Compound & Space group & Functional & Result \\
\hline
Y12Ni6Sn & Im-3 & r²SCAN & V$_{zz}$(Y) -3.97 ×10²¹ V/m²; quadrupole asymmetry parameter for yttrium 0.18; V$_{zz}$(Ni) -6.00 ×10²¹ V/m²; quadrupole asymmetry parameter for nickel 0.89; magnitude of the Ni quadrupole coupling constant 23.5 MHz; highest NQR transition frequency for Ni 13.2 MHz \\
SbO2H5Cl6 & C2/c & r²SCAN+rVV10 & V$_{zz}$(Sb) -4.39 ×10²¹ V/m²; quadrupole asymmetry parameter for antimony 0.33; magnitude of the Sb quadrupole coupling constant 57.6 MHz; highest NQR transition frequency for Sb 16.9 MHz; V$_{zz}$(O) -14.4 ×10²¹ V/m²; quadrupole asymmetry parameter for oxygen 0.55 \\
Ni$_2$RhPd & I4/mmm & r²SCAN & V$_{zz}$(Ni) -1.84 ×10²¹ V/m²; quadrupole asymmetry parameter for nickel 0.00; magnitude of the Ni quadrupole coupling constant 7.19 MHz; highest NQR transition frequency for Ni 3.59 MHz; V$_{zz}$(Rh) 0.52 ×10²¹ V/m²; quadrupole asymmetry parameter for rhodium 0.00 \\
TiCo$_2$Al$_3$ & P4/mmm & r²SCAN & V$_{zz}$(Ti) 2.91 ×10²¹ V/m²; quadrupole asymmetry parameter for titanium 0.28; magnitude of the Ti quadrupole coupling constant 17.4 MHz; highest NQR transition frequency for Ti 3.69 MHz; V$_{zz}$(Co) 1.03 ×10²¹ V/m²; quadrupole asymmetry parameter for cobalt 0.11 \\
Sc$_2$MgRh$_4$Al & P4/mmm & r²SCAN & V$_{zz}$(Al) -0.09 ×10²¹ V/m²; quadrupole asymmetry parameter for aluminum 0.00; magnitude of the Al quadrupole coupling constant 0.321 MHz; highest NQR transition frequency for Al 0.096 MHz \\
La$_5$SiTe$_4$ & I4/m & r²SCAN+rVV10 & V$_{zz}$(Si) 1.77 ×10²¹ V/m²; quadrupole asymmetry parameter for silicon 0.00; V$_{zz}$(Te) 3.46 ×10²¹ V/m²; quadrupole asymmetry parameter for tellurium 0.09 \\
Ba2Zn2Sb2O & P63/mmc & r²SCAN+rVV10 & V$_{zz}$(Zn) -1.33 ×10²¹ V/m²; quadrupole asymmetry parameter for zinc 0.00; magnitude of the Zn quadrupole coupling constant 3.94 MHz; highest NQR transition frequency for Zn 1.18 MHz; V$_{zz}$(Sb) -19.2 ×10²¹ V/m²; quadrupole asymmetry parameter for antimony 0.00 \\
La2NiIrB2N2 & P-4m2 & r²SCAN & V$_{zz}$(N) -0.43 ×10²¹ V/m²; magnitude of the N quadrupole coupling constant 0.215 MHz; highest NQR transition frequency for N 0.179 MHz \\
Ca$_2$Zn$_6$Sn$_3$ & P$\bar{6}$2m & r²SCAN & V$_{zz}$(Ca) -0.24 ×10²¹ V/m²; quadrupole asymmetry parameter for calcium 0.00; magnitude of the Ca quadrupole coupling constant 0.237 MHz; highest NQR transition frequency for Ca 0.051 MHz; V$_{zz}$(Sn) -6.02 ×10²¹ V/m²; quadrupole asymmetry parameter for tin 0.75 \\
Ba2LaBiO6 & I4/m & r²SCAN & V$_{zz}$(Ba) -11.1 ×10²¹ V/m²; quadrupole asymmetry parameter for barium 0.00; magnitude of the Ba quadrupole coupling constant 63.3 MHz; highest NQR transition frequency for Ba 31.7 MHz; V$_{zz}$(La) -0.141 ×10²¹ V/m²; quadrupole asymmetry parameter for lanthanum 0.00 \\
C$_8$H$_{12}$S$_2$ & Cmce & r²SCAN+rVV10 & V$_{zz}$(S) -26.4 ×10²¹ V/m²; quadrupole asymmetry parameter for sulfur 0.60; magnitude of the S quadrupole coupling constant 44.3 MHz; highest NQR transition frequency for S 23.4 MHz \\
BaPbGeS$_4$ & P2$_1$/m & r²SCAN+rVV10 & V$_{zz}$(Ba) 4.16 ×10²¹ V/m²; quadrupole asymmetry parameter for barium 0.74; magnitude of the Ba quadrupole coupling constant 23.8 MHz; highest NQR transition frequency for Ba 12.9 MHz; V$_{zz}$(Pb) 18.5 ×10²¹ V/m²; quadrupole asymmetry parameter for lead 0.22 \\
Ba$_2$Pd$_6$BiSb & C2/m & r²SCAN+rVV10 & V$_{zz}$(Ba) 4.38 ×10²¹ V/m²; quadrupole asymmetry parameter for barium 0.52; magnitude of the Ba quadrupole coupling constant 25.0 MHz; highest NQR transition frequency for Ba 13.0 MHz; V$_{zz}$(Bi) 27.4 ×10²¹ V/m²; quadrupole asymmetry parameter for bismuth 0.48 \\
ZrTi2Ni4As4 & Pm & r²SCAN & V$_{zz}$(Zr) -3.30 ×10²¹ V/m²; quadrupole asymmetry parameter for zirconium 0.13; magnitude of the Zr quadrupole coupling constant 14.0 MHz; highest NQR transition frequency for Zr 4.20 MHz \\
CaFe6As4 & P-6m2 & r²SCAN & V$_{zz}$(Ca) -1.75 ×10²¹ V/m²; quadrupole asymmetry parameter for calcium 0.07; magnitude of the Ca quadrupole coupling constant 1.73 MHz; highest NQR transition frequency for Ca 0.370 MHz \\
Nb$_3$CuC & Cmcm & r²SCAN & V$_{zz}$(Cu) -4.50 ×10²¹ V/m²; quadrupole asymmetry parameter for copper 0.69; magnitude of the Cu quadrupole coupling constant 23.9 MHz; highest NQR transition frequency for Cu 12.9 MHz; V$_{zz}$(C) -0.27 ×10²¹ V/m²; quadrupole asymmetry parameter for carbon 0.13 \\
BaZn(SeO$_3$)$_2$ & P2$_1$/c & r²SCAN & V$_{zz}$(Ba) 5.93 ×10²¹ V/m²; quadrupole asymmetry parameter for barium 0.65; magnitude of the Ba quadrupole coupling constant 33.8 MHz; highest NQR transition frequency for Ba 18.1 MHz; V$_{zz}$(Zn) 3.58 ×10²¹ V/m²; quadrupole asymmetry parameter for zinc 0.51 \\
Na2CeCu2S4 & C2/m & r²SCAN & V$_{zz}$(Na) 0.55 ×10²¹ V/m²; quadrupole asymmetry parameter for sodium 0.33; magnitude of the Na quadrupole coupling constant 1.38 MHz; highest NQR transition frequency for Na 0.703 MHz; V$_{zz}$(Cu) 1.20 ×10²¹ V/m²; quadrupole asymmetry parameter for copper 0.57 \\
Sr$_2$CuRhO$_5$ & Cmc2$_1$ & r²SCAN+U & V$_{zz}$(Cu) 7.62 ×10²¹ V/m²; quadrupole asymmetry parameter for copper 0.89; magnitude of the Cu quadrupole coupling constant 40.5 MHz; highest NQR transition frequency for Cu 22.8 MHz; V$_{zz}$(Rh) 10.1 ×10²¹ V/m²; quadrupole asymmetry parameter for rhodium 0.88 \\
MgMn$_3$Pd$_{12}$ & P4/mmm & r²SCAN & V$_{zz}$(Mg) 0.03 ×10²¹ V/m² \\
Nd$_3$Si$_2$S$_8$I & C2/c & r²SCAN & V$_{zz}$(Si) -0.91 ×10²¹ V/m²; quadrupole asymmetry parameter for silicon 0.37; V$_{zz}$(I) -22.8 ×10²¹ V/m²; quadrupole asymmetry parameter for iodine 0.29; magnitude of the I quadrupole coupling constant 379 MHz; highest NQR transition frequency for I 112 MHz \\
ZnGa$_4$ & P$\bar{4}$2$_1$c & r²SCAN & V$_{zz}$(Zn) -4.14 ×10²¹ V/m²; quadrupole asymmetry parameter for zinc 0.00; magnitude of the Zn quadrupole coupling constant 12.2 MHz; highest NQR transition frequency for Zn 3.66 MHz; V$_{zz}$(Ga) 3.15 ×10²¹ V/m²; quadrupole asymmetry parameter for gallium 0.81 \\
La$_5$Mg$_2$ & C2/m & r²SCAN & V$_{zz}$(Mg) -0.15 ×10²¹ V/m²; magnitude of the Mg quadrupole coupling constant 0.723 MHz; highest NQR transition frequency for Mg 0.216 MHz \\
Ca2ScIrO6 & P21/c & r²SCAN & V$_{zz}$(Ca) -2.16 ×10²¹ V/m²; quadrupole asymmetry parameter for calcium 0.04; magnitude of the Ca quadrupole coupling constant 2.13 MHz; highest NQR transition frequency for Ca 0.457 MHz; V$_{zz}$(Sc) -0.72 ×10²¹ V/m²; quadrupole asymmetry parameter for scandium 0.83 \\